Formula	Symmetry	Theory	Remark	Result
Pb2ZrTiO6	R3m	SevenNet-l3i5 (machine-learned potential)	-	unit cell volume (hexagonal axes, 30 atoms) 420.0 Å³
Mn6SSe2Te3	Pm	HISS	not the ground state	volume of the unit cell (12 atoms) 346.5 Å³
Ga2SiS	I-42d	DFT (r2SCAN)	-	unit cell volume (16 atoms) 344.3 Å³
Sn3GeS8	R-3m	r2SCAN+rVV10	-	volume of the conventional unit cell (hexagonal axes, 36 atoms) 811.4 Å³; volume per atom 22.54 Å³
CuInSiTe4	I-4	DFT (r2SCAN)	-	volume of the unit cell 443.2 Å³; number of atoms in the cell 14
BaAgPO4	P-42c	DFT (PBEsol)	-	unit cell volume 269.3 Å³; number of atoms in the cell 14; volume per atom 19.24 Å³
PbTiO3	R3m	DFT (PBEsol)	-	unit cell volume (hexagonal axes) 184.7 Å³; number of atoms in the cell 15
NiAl3SiN5	Pbam	DFT (r2SCAN)	-	volume of the unit cell (Z = 4) 418.0 Å³; volume per atom 10.45 Å³
HfCuNi	I4mm	AM05	-	volume of the unit cell (6 atoms) 84.49 Å³; volume per atom 14.08 Å³
Gd3Co6Sn5	Immm	PBE+U	-	volume of the unit cell (28 atoms) 524.7 Å³; volume per atom 18.74 Å³
ScInW2N6	Pm	DFT (PBEsol)	-	cell volume V 140.3 Å³; number of formula units Z 1; volume per atom 14.03 Å³
VPtSe4	P2/m	PBE+D3(BJ)	-	volume of the unit cell 120.2 Å³; number of formula units Z 1
Cu2Sb-type Mn2Sb	-	vdW-DF2	not the ground state; doubtful	unit-cell volume 118.7 Å³; number of formula units Z 2
FeMn	Pm-3m	DFT (PBEsol)	-	unit-cell volume (2 atoms) 21.30 Å³; volume per atom 10.65 Å³
Zr5VN6	P-3m1	rMS-RPBEl	not the ground state; doubtful	cell volume (Z = 1) 138.6 Å³
SmFe2Ge2	I4/mmm	DFT (r2SCAN)	-	unit cell volume 171.7 Å³; number of formula units Z 2; volume per atom 17.17 Å³